crystal  symmetry  method  net magnetization [μB/atom]
ZrGa2  Cmmm, orthorhombic  DFT-r2SCAN  0.00